orthorhombic GaPt2Sc (Cmcm) (temperature: 1200) was studied in PET-MAD, where its average coefficient of linear thermal expansion between 300 K and 1200 K from MD simulations using a universal machine-learning potential equals 15.3 ppm/°C and its thermal expansion anisotropy (max − min over the cell axes) from 300 K to 1200 K in MD with a universal interatomic potential equals 16.2 ppm/°C.